Calculated properties

At the r²SCAN level, Mn5C2 (space group C2/c) shows a vibrational entropy (50 K) of 6.3 J/(mol K), a vibrational entropy (100 K) of 34.3 J/(mol K), a vibrational entropy (200 K) of 100.1 J/(mol K), a vibrational entropy (298 K) of 154.7 J/(mol K), a vibrational entropy (600 K) of 264.6 J/(mol K) and a vibrational entropy (1000 K) of 351.4 J/(mol K).
At the r²SCAN level, AlCr₄Se₈ (space group F4̄3m) shows a vibrational entropy (50 K) of 48 J/(mol K), a vibrational entropy (100 K) of 147 J/(mol K), a vibrational entropy (200 K) of 316 J/(mol K), a vibrational entropy (298 K) of 432 J/(mol K), a vibrational entropy (600 K) of 650 J/(mol K) and a vibrational entropy (1000 K) of 814 J/(mol K).
According to r²SCAN, Ta3Ge (space group I-4) has a vibrational entropy (50 K) of 15.6 J/(mol K), a vibrational entropy (100 K) of 50.8 J/(mol K), a vibrational entropy (200 K) of 106.4 J/(mol K), a vibrational entropy (298 K) of 143.2 J/(mol K), a vibrational entropy (600 K) of 211.2 J/(mol K) and a vibrational entropy (1000 K) of 261.6 J/(mol K).
According to r2SCAN+rVV10, Ba2BiInSe5 (space group Cmc21) has a vibrational entropy (50 K) of 70.2 J/(mol K), a vibrational entropy (100 K) of 172.8 J/(mol K), a vibrational entropy (200 K) of 310.5 J/(mol K), a vibrational entropy (298 K) of 396.0 J/(mol K), a vibrational entropy (600 K) of 550.8 J/(mol K) and a vibrational entropy (1000 K) of 665.1 J/(mol K).
According to r²SCAN, Ca₃ZnGe₅O₁₄ (space group P321) has a vibrational entropy (50 K) of 32 J/(mol K), a vibrational entropy (100 K) of 120 J/(mol K), a vibrational entropy (200 K) of 304 J/(mol K), a vibrational entropy (298 K) of 458 J/(mol K), a vibrational entropy (600 K) of 796 J/(mol K) and a vibrational entropy (1000 K) of 1072 J/(mol K).
At the r²SCAN level, Ir₃Si₄ (space group Pnma) shows a vibrational entropy (50 K) of 14.0 J/(mol K), a vibrational entropy (100 K) of 49.0 J/(mol K), a vibrational entropy (200 K) of 121.1 J/(mol K), a vibrational entropy (298 K) of 177.1 J/(mol K), a vibrational entropy (600 K) of 289.8 J/(mol K) and a vibrational entropy (1000 K) of 376.6 J/(mol K).
At the r²SCAN level, Nd2Sn2O7 (space group Fd-3m) shows a vibrational entropy (50 K) of 15 J/(mol K), a vibrational entropy (100 K) of 57 J/(mol K), a vibrational entropy (200 K) of 148 J/(mol K), a vibrational entropy (298 K) of 227 J/(mol K), a vibrational entropy (600 K) of 394 J/(mol K) and a vibrational entropy (1000 K) of 528 J/(mol K).
At the r²SCAN level, Ra₂ScO₃F (space group I4mm) shows a vibrational entropy (50 K) of 24.5 J/(mol K), a vibrational entropy (100 K) of 69.3 J/(mol K), a vibrational entropy (200 K) of 146.3 J/(mol K), a vibrational entropy (298 K) of 203.7 J/(mol K), a vibrational entropy (600 K) of 316.4 J/(mol K) and a vibrational entropy (1000 K) of 403.9 J/(mol K).
At the r²SCAN level, Sr₂Pt(OH)₈ (space group P2₁/c) shows a vibrational entropy (50 K) of 23 J/(mol K), a vibrational entropy (100 K) of 78 J/(mol K), a vibrational entropy (200 K) of 190 J/(mol K), a vibrational entropy (298 K) of 287 J/(mol K), a vibrational entropy (600 K) of 507 J/(mol K) and a vibrational entropy (1000 K) of 699 J/(mol K).
According to r²SCAN, CuNbO₃F (space group P1̄) has a vibrational entropy (50 K) of 7.8 J/(mol K), a vibrational entropy (100 K) of 30.0 J/(mol K), a vibrational entropy (200 K) of 79.8 J/(mol K), a vibrational entropy (298 K) of 122.4 J/(mol K), a vibrational entropy (600 K) of 211.8 J/(mol K) and a vibrational entropy (1000 K) of 285.0 J/(mol K).
At the r²SCAN level, MnAlCr₂Se₆ (space group R3) shows a vibrational entropy (50 K) of 30 J/(mol K), a vibrational entropy (100 K) of 106 J/(mol K), a vibrational entropy (200 K) of 238 J/(mol K), a vibrational entropy (298 K) of 329 J/(mol K), a vibrational entropy (600 K) of 497 J/(mol K) and a vibrational entropy (1000 K) of 624 J/(mol K).
According to r²SCAN, monoclinic digallium trisulfide (Ga2S3) (space group Cc) has a vibrational entropy (50 K) of 14.5 J/(mol K), a vibrational entropy (100 K) of 45.0 J/(mol K), a vibrational entropy (200 K) of 100.0 J/(mol K), a vibrational entropy (298 K) of 142.0 J/(mol K), a vibrational entropy (600 K) of 223.5 J/(mol K) and a vibrational entropy (1000 K) of 286.0 J/(mol K). Experiment gives it a standard entropy of 139.75 J/(mol K) (298 K).
According to r²SCAN, AgRhTeO₆ (space group P3̄1c) has a vibrational entropy (50 K) of 15.3 J/(mol K), a vibrational entropy (100 K) of 49.5 J/(mol K), a vibrational entropy (200 K) of 120.6 J/(mol K), a vibrational entropy (298 K) of 181.8 J/(mol K), a vibrational entropy (600 K) of 316.8 J/(mol K) and a vibrational entropy (1000 K) of 426.6 J/(mol K).
At the r2SCAN+rVV10 level, Cs₂Zn₃S₄ (space group Ibam) shows a vibrational entropy (50 K) of 50.4 J/(mol K), a vibrational entropy (100 K) of 128.7 J/(mol K), a vibrational entropy (200 K) of 247.5 J/(mol K), a vibrational entropy (298 K) of 328.5 J/(mol K), a vibrational entropy (600 K) of 479.7 J/(mol K) and a vibrational entropy (1000 K) of 593.1 J/(mol K).
At the r2SCAN+rVV10 level, ordered Ba₀.₅Sr₀.₅S (space group P4/nmm) shows a vibrational entropy (50 K) of 8.6 J/(mol K), a vibrational entropy (100 K) of 26.8 J/(mol K), a vibrational entropy (200 K) of 55.0 J/(mol K), a vibrational entropy (298 K) of 73.4 J/(mol K), a vibrational entropy (600 K) of 107.6 J/(mol K) and a vibrational entropy (1000 K) of 132.8 J/(mol K).
According to r²SCAN, RbVO₂(IO₃)₂ (space group P1̄) has a vibrational entropy (50 K) of 42 J/(mol K), a vibrational entropy (100 K) of 107 J/(mol K), a vibrational entropy (200 K) of 216 J/(mol K), a vibrational entropy (298 K) of 300 J/(mol K), a vibrational entropy (600 K) of 478 J/(mol K) and a vibrational entropy (1000 K) of 623 J/(mol K).